Calculated properties

Formula	Space group	Theory	Result
orthorhombic Ca₃SeSi₂C	No. 65	SevenNet-l3i5 (machine-learned potential)	Γ-point frequency of the computational cell's topmost phonon branch 1276 cm⁻¹
cubic Nb₃Pd	No. 223	DFT-PBEsol	Γ-point frequency of the computational cell's topmost phonon branch 242.7 cm⁻¹; isotropic Poisson ratio (VRH) 0.333; polycrystalline P-wave velocity 5.668 km/s; polycrystalline transverse sound velocity 2.835 km/s; Debye characteristic temperature from elastic data 369.1 K
MnFeCoNi	I-4m2	MEAM (force field)	Γ-point frequency of the computational cell's topmost phonon branch 287.2 cm⁻¹; formation energy referenced to the I4̄m2 phases of Mn₂CoNi and Fe₂CoNi -7.979 meV/atom
InP	Cmc21	DFT (r2SCAN)	Γ-point frequency of the computational cell's topmost phonon branch 332.1 cm⁻¹
monoclinic La₃P₂Se	No. 12	PET-OMat-S (machine-learned potential)	Γ-point frequency of the computational cell's topmost phonon branch 255.8 cm⁻¹
CaTiSnO5	C2/c	rigid-ion Morse (force field)	Γ-point frequency of the computational cell's topmost phonon branch 859.2 cm⁻¹
tetragonal zinc orthostannate (Zn₂SnO₄)	No. 122	DFT-PBEsol	Γ-point frequency of the computational cell's topmost phonon branch 644.2 cm⁻¹
tetragonal RbMgH₂Cl	No. 123	DFT-PBEsol	Γ-point frequency of the computational cell's topmost phonon branch 993.5 cm⁻¹